DFT results

Formula & Space group & Theory & Cohesion energy [eV atom⁻¹] & Density ρ [g/cc] & ΔE_f with SOC [eV atom⁻¹] \\
\hline
Tl3Rh3NpS8 & R-3m & r²SCAN & 4.16 & 7.12 & -0.768 \\